1. ordered Hf0.5Ti0.5ZrO (Pm): PBEsol+DMFT Sommerfeld constant 2.298 mJ/(mol K²)
2. Cr3W2V (P4/mmm): PBEsol+DMFT Sommerfeld constant 9.948 mJ/(mol K²)
3. Zn2PdNiAs2 (P-4m2), +1.5% uniaxial strain along [100], other dimensions held: PBEsol+DMFT Sommerfeld constant 5.430 mJ/(mol K²)
4. β-titanium (Ti): PBEsol+DMFT Sommerfeld constant 7.035 mJ/(mol K²); vs observed: Ti (P63/mmc): Sommerfeld coefficient = 3.3 mJ/(mol K²) (normal state)
5. Ni4Sn5Ge3 (P-43m), +2.4% uniaxial strain along [001]: PBEsol+DMFT Sommerfeld constant 9.44 mJ/(mol K²)
6. Sc2Ni2Ge (Immm): PBEsol+DMFT Sommerfeld constant 9.290 mJ/(mol K²)
7. MnTiSe8 (P422): PBEsol+DMFT Sommerfeld constant 12.44 mJ/(mol K²)
8. TiWSr2O6 (C2/m), -2.4% uniaxial strain along [100]: PBEsol+DMFT Sommerfeld constant 8.30 mJ/(mol K²)